Computed values

monoclinic Cu2SeS3 (Pm) / DFT (r2SCAN) / electric field gradient V_zz at Se: 41.3 ×10²¹ V/m² / asymmetry parameter of the electric field gradient at Se: 0.19
orthorhombic BPSe4 (I222) / r2SCAN+rVV10 / electric field gradient V_zz at Se: 42.0 ×10²¹ V/m² / asymmetry parameter of the electric field gradient at Se: 0.92
tetragonal Sn2Pd2Sr (I4/mmm) / DFT (r2SCAN) / electric field gradient V_zz at Sr: -1.92 ×10²¹ V/m² / asymmetry parameter of the electric field gradient at Sr: 0.00 / absolute value of the nuclear quadrupole coupling constant of strontium: 14.2 MHz / highest-frequency Sr NQR line: 2.37 MHz / electric field gradient V_zz at Pd: 1.84 ×10²¹ V/m² / asymmetry parameter of the electric field gradient at Pd: 0.00
monoclinic BaC2S2O6F6 (barium triflate) (C2/c) / r2SCAN+rVV10 / electric field gradient V_zz at Ba: 7.38 ×10²¹ V/m² / asymmetry parameter of the electric field gradient at Ba: 0.26 / absolute value of the nuclear quadrupole coupling constant of barium: 42.1 MHz / highest-frequency Ba NQR line: 21.3 MHz / electric field gradient V_zz at C: -3.29 ×10²¹ V/m² / asymmetry parameter of the electric field gradient at C: 0.06
rhombohedral PbAg6Cl8 (R-3) / DFT (r2SCAN) / electric field gradient V_zz at Ag: -6.22 ×10²¹ V/m² / asymmetry parameter of the electric field gradient at Ag: 0.59 / electric field gradient V_zz at Pb: 5.72 ×10²¹ V/m² / asymmetry parameter of the electric field gradient at Pb: 0.00
monoclinic RhLi2Rb2O4 (C2/m) / DFT (r2SCAN) / electric field gradient V_zz at Rb: -8.29 ×10²¹ V/m² / asymmetry parameter of the electric field gradient at Rb: 0.16 / absolute value of the nuclear quadrupole coupling constant of rubidium: 26.8 MHz / highest-frequency Rb NQR line: 13.4 MHz / electric field gradient V_zz at Li: -0.23 ×10²¹ V/m² / asymmetry parameter of the electric field gradient at Li: 0.34
tetragonal BiIn2Mg3 (P4/mmm) / DFT (r2SCAN) / electric field gradient V_zz at In: -5.20 ×10²¹ V/m² / asymmetry parameter of the electric field gradient at In: 0.00 / absolute value of the nuclear quadrupole coupling constant of indium: 97.1 MHz / highest-frequency In NQR line: 16.2 MHz / electric field gradient V_zz at Bi: -32.4 ×10²¹ V/m² / asymmetry parameter of the electric field gradient at Bi: 0.00
trigonal CrZnNaCl6 (P-31c) / r2SCAN+U / electric field gradient V_zz at Na: -0.26 ×10²¹ V/m² / asymmetry parameter of the electric field gradient at Na: 0.00 / absolute value of the nuclear quadrupole coupling constant of sodium: 0.653 MHz / highest-frequency Na NQR line: 0.327 MHz / electric field gradient V_zz at Zn: 0.52 ×10²¹ V/m² / asymmetry parameter of the electric field gradient at Zn: 0.01
orthorhombic Ni10HfY (Pmmm) / DFT (r2SCAN) / electric field gradient V_zz at Y: 7.09 ×10²¹ V/m² / asymmetry parameter of the electric field gradient at Y: 0.04 / electric field gradient V_zz at Hf: 25.3 ×10²¹ V/m² / asymmetry parameter of the electric field gradient at Hf: 0.08 / absolute value of the nuclear quadrupole coupling constant of hafnium: 2059 MHz / highest-frequency Hf NQR line: 441 MHz
ScSi2 (Cmcm) / DFT (r2SCAN) / electric field gradient V_zz at Sc: -0.49 ×10²¹ V/m² / asymmetry parameter of the electric field gradient at Sc: 0.07 / absolute value of the nuclear quadrupole coupling constant of scandium: 2.58 MHz / highest-frequency Sc NQR line: 0.553 MHz
tetragonal Zn3CuPd4La2 (P-4m2) / DFT (r2SCAN) / electric field gradient V_zz at La: 1.34 ×10²¹ V/m² / asymmetry parameter of the electric field gradient at La: 0.13 / absolute value of the nuclear quadrupole coupling constant of lanthanum: 6.67 MHz / highest-frequency La NQR line: 1.43 MHz / electric field gradient V_zz at Cu: 0.38 ×10²¹ V/m² / asymmetry parameter of the electric field gradient at Cu: 0.00
Ba12RhPd6 (R-3) / DFT (r2SCAN) / electric field gradient V_zz at Rh: -3.49 ×10²¹ V/m² / asymmetry parameter of the electric field gradient at Rh: 0.00 / electric field gradient V_zz at Pd: 4.56 ×10²¹ V/m² / asymmetry parameter of the electric field gradient at Pd: 0.80 / absolute value of the nuclear quadrupole coupling constant of palladium: 72.8 MHz / highest-frequency Pd NQR line: 19.9 MHz
monoclinic Al9Co2 (P21/c) / DFT (r2SCAN) / electric field gradient V_zz at Co: 1.33 ×10²¹ V/m² / asymmetry parameter of the electric field gradient at Co: 0.87 / absolute value of the nuclear quadrupole coupling constant of cobalt: 13.5 MHz / highest-frequency Co NQR line: 2.65 MHz
hexagonal CuTi6Se2 (P-62m) / DFT (r2SCAN) / electric field gradient V_zz at Cu: -1.07 ×10²¹ V/m² / asymmetry parameter of the electric field gradient at Cu: 0.00 / absolute value of the nuclear quadrupole coupling constant of copper: 5.68 MHz / highest-frequency Cu NQR line: 2.84 MHz / electric field gradient V_zz at Se: -1.64 ×10²¹ V/m² / asymmetry parameter of the electric field gradient at Se: 0.00
tetradymite-type Hf2PTe2 (R-3m) / r2SCAN+rVV10 / electric field gradient V_zz at Te: -3.51 ×10²¹ V/m² / asymmetry parameter of the electric field gradient at Te: 0.00
monoclinic Ag2CaGeBr6 (C2/c) / r2SCAN+rVV10 / electric field gradient V_zz at Ag: 9.43 ×10²¹ V/m² / asymmetry parameter of the electric field gradient at Ag: 0.26 / electric field gradient V_zz at Ca: 0.70 ×10²¹ V/m² / asymmetry parameter of the electric field gradient at Ca: 0.62 / absolute value of the nuclear quadrupole coupling constant of calcium: 0.691 MHz / highest-frequency Ca NQR line: 0.142 MHz
rhombohedral MgAg2Cs2Br6 (R-3m) / r2SCAN+rVV10 / electric field gradient V_zz at Cs: 0.92 ×10²¹ V/m² / asymmetry parameter of the electric field gradient at Cs: 0.00 / absolute value of the nuclear quadrupole coupling constant of cesium: 0.077 MHz / highest-frequency Cs NQR line: 0.016 MHz / electric field gradient V_zz at Ag: 17.7 ×10²¹ V/m² / asymmetry parameter of the electric field gradient at Ag: 0.00
tetragonal FeNb4Ge3 (I4/mcm) / DFT (r2SCAN) / electric field gradient V_zz at Nb: 3.59 ×10²¹ V/m² / asymmetry parameter of the electric field gradient at Nb: 0.15 / absolute value of the nuclear quadrupole coupling constant of niobium: 27.8 MHz / highest-frequency Nb NQR line: 4.63 MHz / electric field gradient V_zz at Fe: -4.97 ×10²¹ V/m² / asymmetry parameter of the electric field gradient at Fe: 0.00
ScFe2Pt9 (P4/mmm) / DFT (r2SCAN) / electric field gradient V_zz at Sc: 0.06 ×10²¹ V/m² / asymmetry parameter of the electric field gradient at Sc: 0.00 / absolute value of the nuclear quadrupole coupling constant of scandium: 0.327 MHz / highest-frequency Sc NQR line: 0.070 MHz / electric field gradient V_zz at Fe: 0.44 ×10²¹ V/m² / asymmetry parameter of the electric field gradient at Fe: 0.00
monoclinic BiBaBS4 (P21/m) / DFT (r2SCAN) / electric field gradient V_zz at Ba: 6.12 ×10²¹ V/m² / asymmetry parameter of the electric field gradient at Ba: 0.15 / absolute value of the nuclear quadrupole coupling constant of barium: 34.9 MHz / highest-frequency Ba NQR line: 17.5 MHz / electric field gradient V_zz at Bi: 25.2 ×10²¹ V/m² / asymmetry parameter of the electric field gradient at Bi: 0.34
rhombohedral Au4Mg2YCa (R-3m) / DFT (r2SCAN) / electric field gradient V_zz at Ca: 0.21 ×10²¹ V/m² / asymmetry parameter of the electric field gradient at Ca: 0.00 / absolute value of the nuclear quadrupole coupling constant of calcium: 0.208 MHz / highest-frequency Ca NQR line: 0.044 MHz / electric field gradient V_zz at Y: 0.50 ×10²¹ V/m² / asymmetry parameter of the electric field gradient at Y: 0.00
orthorhombic Pd5YAs2 (Immm) / DFT (r2SCAN) / electric field gradient V_zz at Y: -2.69 ×10²¹ V/m² / asymmetry parameter of the electric field gradient at Y: 0.88 / electric field gradient V_zz at As: 4.82 ×10²¹ V/m² / asymmetry parameter of the electric field gradient at As: 0.53 / absolute value of the nuclear quadrupole coupling constant of arsenic: 36.2 MHz / highest-frequency As NQR line: 19.0 MHz
tetragonal GaPtMg2Sr (I4mm) / DFT (r2SCAN) / electric field gradient V_zz at Sr: 5.55 ×10²¹ V/m² / asymmetry parameter of the electric field gradient at Sr: 0.00 / absolute value of the nuclear quadrupole coupling constant of strontium: 40.9 MHz / highest-frequency Sr NQR line: 6.82 MHz / electric field gradient V_zz at Mg: -1.00 ×10²¹ V/m² / asymmetry parameter of the electric field gradient at Mg: 0.53
monoclinic SnPtMg3 (C2/m) / DFT (r2SCAN) / electric field gradient V_zz at Sn: -6.68 ×10²¹ V/m² / asymmetry parameter of the electric field gradient at Sn: 0.90
Au6Ga2Ge (C2/m) / DFT (r2SCAN) / electric field gradient V_zz at Ga: 6.37 ×10²¹ V/m² / asymmetry parameter of the electric field gradient at Ga: 0.17 / absolute value of the nuclear quadrupole coupling constant of gallium: 26.4 MHz / highest-frequency Ga NQR line: 13.2 MHz / electric field gradient V_zz at Ge: -5.45 ×10²¹ V/m² / asymmetry parameter of the electric field gradient at Ge: 0.53
tetragonal Pt3MgSr2Sb4 (P-4m2) / DFT (r2SCAN) / electric field gradient V_zz at Sr: 2.11 ×10²¹ V/m² / asymmetry parameter of the electric field gradient at Sr: 0.30 / absolute value of the nuclear quadrupole coupling constant of strontium: 15.6 MHz / highest-frequency Sr NQR line: 2.58 MHz / electric field gradient V_zz at Mg: -0.56 ×10²¹ V/m² / asymmetry parameter of the electric field gradient at Mg: 0.00
SrPdAl4 (Pmma) / DFT (r2SCAN) / electric field gradient V_zz at Sr: 3.39 ×10²¹ V/m² / asymmetry parameter of the electric field gradient at Sr: 0.92 / absolute value of the nuclear quadrupole coupling constant of strontium: 25.0 MHz / highest-frequency Sr NQR line: 3.86 MHz / electric field gradient V_zz at Pd: -3.86 ×10²¹ V/m² / asymmetry parameter of the electric field gradient at Pd: 0.51
orthorhombic In3ZnLa2 (Fmmm) / DFT (r2SCAN) / electric field gradient V_zz at Zn: 5.31 ×10²¹ V/m² / asymmetry parameter of the electric field gradient at Zn: 0.02 / absolute value of the nuclear quadrupole coupling constant of zinc: 15.7 MHz / highest-frequency Zn NQR line: 4.70 MHz
orthorhombic PdZr3O (Cmcm) / DFT (r2SCAN) / electric field gradient V_zz at O: -0.86 ×10²¹ V/m² / asymmetry parameter of the electric field gradient at O: 0.22 / absolute value of the nuclear quadrupole coupling constant of oxygen: 0.535 MHz / highest-frequency O NQR line: 0.159 MHz
K4Br3Cl (Cmmm) / r2SCAN+rVV10 / electric field gradient V_zz at Cl: 0.27 ×10²¹ V/m² / asymmetry parameter of the electric field gradient at Cl: 0.89 / absolute value of the nuclear quadrupole coupling constant of chlorine: 0.539 MHz / highest-frequency Cl NQR line: 0.303 MHz
tetragonal Zn2TiSc (P4/mmm) / DFT (r2SCAN) / electric field gradient V_zz at Sc: -1.59 ×10²¹ V/m² / asymmetry parameter of the electric field gradient at Sc: 0.25 / absolute value of the nuclear quadrupole coupling constant of scandium: 8.46 MHz / highest-frequency Sc NQR line: 1.80 MHz / electric field gradient V_zz at Ti: -0.84 ×10²¹ V/m² / asymmetry parameter of the electric field gradient at Ti: 0.24
NaBaScBr6 (P-31c) / r2SCAN+rVV10 / electric field gradient V_zz at Br: 12.8 ×10²¹ V/m² / asymmetry parameter of the electric field gradient at Br: 0.44 / absolute value of the nuclear quadrupole coupling constant of bromine: 95.2 MHz / highest-frequency Br NQR line: 49.1 MHz